Calculations on NbSeS [P6_3mc] with r2SCAN+rVV10 yield a ρ of 5.40 g/cm^3, an energy above the convex hull of competing phases of 10 meV/atom, a cohesive energy Ec of 5.30 eV/atom and a total density of states (TDOS) at EF of 0.43 per eV per atom.
Calculations on Al3PtRu2Th3 [P-62m] with r2SCAN yield a ρ of 10.58 g/cm^3, a cohesive energy Ec of 6.05 eV/atom and a total density of states (TDOS) at EF of 0.549 per eV per atom.
Calculations on Nb2TiO3 [P4/mmm] with r2SCAN yield a ρ of 6.47 g/cm^3, an energy above the convex hull of competing phases of 20 meV/atom, a cohesive energy Ec of 6.75 eV/atom and a total density of states (TDOS) at EF of 0.20 per eV per atom.
Calculations on Ru9Lu3Si2B4 [P6/mmm] with r2SCAN yield a ρ of 10.25 g/cm^3, a cohesive energy Ec of 6.32 eV/atom and a total density of states (TDOS) at EF of 0.75 per eV per atom.
Calculations on lithium monoboride [R-3m] with r2SCAN+rVV10 yield a ρ of 1.31 g/cm^3, an energy above the convex hull of competing phases of 24 meV/atom, a cohesive energy Ec of 4.13 eV/atom and a total density of states (TDOS) at EF of 0.16 per eV per atom.
With r2SCAN+rVV10, we obtain for Mg(OH)2·H2O [Pc] a ρ of 2.12 g/cm^3 and a cohesive energy Ec of 4.02 eV/atom.
Calculations on Sr2Co2O5 [Cc] with r2SCAN yield a ρ of 5.17 g/cm^3 and a cohesive energy Ec of 5.13 eV/atom.
Calculations on potassium aluminum tungstate [P-3m1] with PBE yield a ρ of 4.63 g/cm^3 and a cohesive energy Ec of 6.23 eV/atom.
With r2SCAN, we obtain for Pd2CaSrH4 [P4mm] a ρ of 5.42 g/cm^3, an energy above the convex hull of competing phases of 25 meV/atom, a cohesive energy Ec of 3.28 eV/atom and a total density of states (TDOS) at EF of 0.21 per eV per atom.
Calculations on InAg2S2I [I-4m2] with r2SCAN+rVV10 yield a ρ of 5.33 g/cm^3, an energy above the convex hull of competing phases of 29 meV/atom and a cohesive energy Ec of 3.20 eV/atom.
With r2SCAN, we obtain for Ru2VGe [Fm-3m] a ρ of 10.10 g/cm^3, an energy above the convex hull of competing phases of -76 meV/atom, a cohesive energy Ec of 5.71 eV/atom and a total density of states (TDOS) at EF of 0.65 per eV per atom.
With r2SCAN, we obtain for Ga2Ni2Y [I4/mmm] a ρ of 7.12 g/cm^3, a cohesive energy Ec of 4.41 eV/atom and a total density of states (TDOS) at EF of 0.55 per eV per atom.
Calculations on Hf2Co3NiSi4 [P-4m2] with r2SCAN yield a ρ of 8.87 g/cm^3, an energy above the convex hull of competing phases of 8 meV/atom, a cohesive energy Ec of 5.73 eV/atom and a total density of states (TDOS) at EF of 0.37 per eV per atom.
With r2SCAN+rVV10, we obtain for GaMnSb2O6 [P-1] a ρ of 5.24 g/cm^3, an energy above the convex hull of competing phases of 41 meV/atom and a cohesive energy Ec of 4.67 eV/atom.
With PBE, we obtain for strontium digallide [P6/mmm] a ρ of 4.77 g/cm^3, an energy above the convex hull of competing phases of -27 meV/atom, a cohesive energy Ec of 2.79 eV/atom and a total density of states (TDOS) at EF of 0.45 per eV per atom.
With r2SCAN, we obtain for Ni4TiP2 [P4_2/mnm] a ρ of 7.09 g/cm^3, an energy above the convex hull of competing phases of 10 meV/atom, a cohesive energy Ec of 5.02 eV/atom and a total density of states (TDOS) at EF of 0.73 per eV per atom.
Calculations on CaCd(SeO3)2 [P21/c] with r2SCAN yield a ρ of 4.82 g/cm^3, an energy above the convex hull of competing phases of 14 meV/atom and a cohesive energy Ec of 4.09 eV/atom.
With r2SCAN, we obtain for NiFe3Ti2 [P6_3/mmc] a ρ of 6.83 g/cm^3, an energy above the convex hull of competing phases of 60 meV/atom, a cohesive energy Ec of 4.88 eV/atom and a total density of states (TDOS) at EF of 0.90 per eV per atom.
With r2SCAN, we obtain for AuRbPo [P6_3/mmc] a ρ of 7.49 g/cm^3, an energy above the convex hull of competing phases of 10 meV/atom, a cohesive energy Ec of 2.76 eV/atom and a total density of states (TDOS) at EF of 0.05 per eV per atom.
With r2SCAN, we obtain for CuLi4F7 [F-43m] a ρ of 2.71 g/cm^3, an energy above the convex hull of competing phases of 47 meV/atom and a cohesive energy Ec of 4.01 eV/atom.
With r2SCAN, we obtain for Sr2UN3Br [P21/c] a ρ of 6.37 g/cm^3, an energy above the convex hull of competing phases of 75 meV/atom and a cohesive energy Ec of 5.13 eV/atom.
Experiment gives HgReO4 (phase not stated) a density of 7.23 g/cm³. With r2SCAN, we obtain for mercury(I) perrhenate [P-1] a ρ of 7.10 g/cm^3, an energy above the convex hull of competing phases of -37 meV/atom and a cohesive energy Ec of 4.65 eV/atom.
Calculations on BeSbF5 [P1] with r2SCAN+rVV10 yield a ρ of 3.87 g/cm^3, an energy above the convex hull of competing phases of 24 meV/atom and a cohesive energy Ec of 4.51 eV/atom.
Calculations on PdSrAs2 [Pmmm] with r2SCAN+rVV10 yield a ρ of 5.94 g/cm^3, an energy above the convex hull of competing phases of 100 meV/atom, a cohesive energy Ec of 3.92 eV/atom and a total density of states (TDOS) at EF of 0.36 per eV per atom.
With r2SCAN, we obtain for Pd2RhMn5 [I4/mmm] a ρ of 8.32 g/cm^3, a cohesive energy Ec of 4.07 eV/atom and a total density of states (TDOS) at EF of 0.47 per eV per atom.
Calculations on WZn3N4 [P-43m] with r2SCAN yield a ρ of 7.47 g/cm^3, an energy above the convex hull of competing phases of 28 meV/atom and a cohesive energy Ec of 4.33 eV/atom.
Calculations on SnPdS [P2_13] with PBEsol yield a ρ of 7.50 g/cm^3.
Calculations on GaNiFe6 [Fm-3m] with r2SCAN yield a ρ of 8.09 g/cm^3, an energy above the convex hull of competing phases of 72 meV/atom, a cohesive energy Ec of 4.47 eV/atom and a total density of states (TDOS) at EF of 0.68 per eV per atom.
With r2SCAN, we obtain for Na2FeO3 [C2] a ρ of 3.93 g/cm^3 and a cohesive energy Ec of 4.21 eV/atom.
Calculations on rock-salt lanthanum bismuthide (spin polarisation off) with r2SCAN yield a ρ of 7.82 g/cm^3, a cohesive energy Ec of 4.42 eV/atom and a total density of states (TDOS) at EF of 0.066 per eV per atom.
With r2SCAN+rVV10, we obtain for Mn2Rb9Te4Cl5 [I4/mmm] a ρ of 3.42 g/cm^3, an energy above the convex hull of competing phases of 37 meV/atom and a cohesive energy Ec of 3.19 eV/atom.
Calculations on UAuBa2O6 [I4/m] with r2SCAN yield a ρ of 8.22 g/cm^3, an energy above the convex hull of competing phases of 143 meV/atom and a cohesive energy Ec of 5.63 eV/atom.